TiFeCo (space group No. 74) was studied in r²SCAN, where its unit cell volume equals 155.3 Å³ and its number of formula units Z equals 4. KBiSn2O6 (space group No. 12) was studied in MACE-MPA-0 (machine-learned potential), where its unit cell volume (Z = 2) equals 372.4 Å³. Th7Ni3As14 (space group No. 44) was studied in r²SCAN, where its unit cell volume (Z = 2) equals 1055 Å³. Within SevenNet-l3i5 (machine-learned potential), RuCo (space group No. 6) is found to have a unit cell volume of 99.01 Å³, a number of atoms in the cell of 8 and a volume per atom of 12.38 Å³. Within r²SCAN, YPt2As (space group Pnma) is found to have a unit cell volume of 299.2 Å³ and a number of atoms in the cell of 16. orthorhombic PdS2 (space group No. 61) was studied in rev-vdW-DF2, where its unit cell volume (Z = 4) equals 229.8 Å³. Within r²SCAN, Rb2AuH (space group No. 166) is found to have a unit cell volume (hexagonal axes) of 411.1 Å³ and a number of formula units Z of 3. Within GGA-PBEsol, ordered Al0.625In0.375 (space group No. 38) is found to have a unit cell volume of 331.1 Å³, a number of atoms in the cell of 16 and a volume per atom of 20.69 Å³. Within GGA-PBEsol, CuAu-ordered GaAlN2 is found to have a unit cell volume of 43.68 Å³ and a number of formula units Z of 1. Within rVV10, EuGe2-type SrGe2 is found to have a unit cell volume of 79.35 Å³, a number of atoms in the cell of 3 and a volume per atom of 26.45 Å³. Ir3Ni (space group No. 69) was studied in r²SCAN, where its unit cell volume (16 atoms) equals 215.2 Å³. Within GGA-PBEsol, Ba2IrScO6 (space group No. 139) (remark: doubtful) is found to have a unit cell volume (20 atoms) of 265.6 Å³. Within GGA-PBEsol, FeCoPt2 (space group Pmmm) is found to have a unit cell volume of 52.75 Å³, a number of atoms in the cell of 4 and a volume per atom of 13.19 Å³. ZrPt5Si (space group No. 123) was studied in r²SCAN, where its unit cell volume (Z = 1) equals 111.4 Å³ and its volume per atom equals 15.91 Å³. Within r²SCAN, 2H-ZnSe is found to have a unit cell volume (4 atoms) of 91.01 Å³. CaScRh3Si (space group R-3m) was studied in r²SCAN, where its unit cell volume (hexagonal axes, Z = 6) equals 588.2 Å³. Within GFN1-xTB (tight binding), AlGaP2 (space group No. 115) is found to have a unit cell volume of 87.69 Å³ and a number of formula units Z of 1. C4BiSbO6 (space group Cm) was studied in HSE06+D3, where its unit cell volume (24 atoms) equals 334.2 Å³. Within r²SCAN, TcSi15N32 (space group No. 148) is found to have a unit cell volume (hexagonal axes) of 1076 Å³ and a number of formula units Z of 3. BaPbNb2N2O4 (space group No. 107) was studied in GGA-PBEsol, where its unit cell volume (20 atoms) equals 280.8 Å³. TaP (space group No. 109) was studied in r²SCAN, where its unit cell volume equals 126.0 Å³ and its number of formula units Z equals 4. GaBAsSb (space group P3m1) was studied in AM05, where its unit cell volume (4 atoms) equals 79.69 Å³. CaCoB14 (space group Imma) was studied in r²SCAN, where its unit cell volume (Z = 4) equals 507.5 Å³. Within r²SCAN, MgPd12Bi3 (space group No. 123) is found to have a unit cell volume (16 atoms) of 267.4 Å³. ScBr2 (space group P-3m1) was studied in r2SCAN+rVV10, where its unit cell volume (3 atoms) equals 78.30 Å³. Within r²SCAN, CePd2Si (space group No. 62) is found to have a unit cell volume (Z = 4) of 299.4 Å³ and a volume per atom of 18.71 Å³. Within r2SCAN+rVV10+SOC, SnTeS4 (space group No. 10) is found to have a unit cell volume of 143.7 Å³ and a number of atoms in the cell of 6. Within GGA-PBEsol, Ba4PoTe3 (space group No. 221) is found to have a unit cell volume of 340.1 Å³ and a number of atoms in the cell of 8. Within GFN1-xTB (tight binding), Ge is found to have a unit cell volume (8 atoms) of 195.1 Å³. Within rev-vdW-DF2, NbN (space group No. 225) is found to have a unit cell volume of 85.60 Å³ and a number of formula units Z of 4. Within MACE-MPA-0 (machine-learned potential), MnCo2Ni3 (space group No. 12) is found to have a unit cell volume of 135.9 Å³ and a number of formula units Z of 2. NbWMo2 (space group No. 225) was studied in GGA-PBE, where its unit cell volume (16 atoms) equals 262.6 Å³.